Ti2MnCo (Fm-3m) by r2SCAN => Re εr at 633 nm wavelength 14, imaginary part of the dielectric function at 633 nm 31
tetragonal Al8PdTi2 (No. 123) by r2SCAN => Re εr at 633 nm wavelength 4.6, imaginary part of the dielectric function at 633 nm 20
orthorhombic Hf6PtZn5 (No. 71) by r2SCAN => Re εr at 633 nm wavelength 0.55, imaginary part of the dielectric function at 633 nm 22
trigonal Ga3Sc2Zn (No. 156) by r2SCAN => Re εr at 633 nm wavelength 1.4, imaginary part of the dielectric function at 633 nm 25
Sc6RhIn5 (Cmmm) by r2SCAN => Re εr at 633 nm wavelength 0.51, imaginary part of the dielectric function at 633 nm 18
triclinic Ge8Yb3 (No. 2) by r2SCAN => Re εr at 633 nm wavelength 10, imaginary part of the dielectric function at 633 nm 19
orthorhombic Au5Sc6Zn (No. 65) by r2SCAN => Re εr at 633 nm wavelength -2.7, imaginary part of the dielectric function at 633 nm 8.3
tetragonal FeRu5V4 (No. 123) by r2SCAN => Re εr at 633 nm wavelength 12, imaginary part of the dielectric function at 633 nm 36
monoclinic CeCrOS2 (No. 12) by r2SCAN => Re εr at 633 nm wavelength 11, imaginary part of the dielectric function at 633 nm 4.3
monoclinic AsS2Sc6Te3 (No. 12) by r2SCAN => Re εr at 633 nm wavelength 1.0, imaginary part of the dielectric function at 633 nm 12
MgNi2Sn (P63/mmc) by r2SCAN => Re εr at 633 nm wavelength 2.7, imaginary part of the dielectric function at 633 nm 8.7
monoclinic CuInZn2 (No. 11) by r2SCAN => Re εr at 633 nm wavelength -29, imaginary part of the dielectric function at 633 nm 31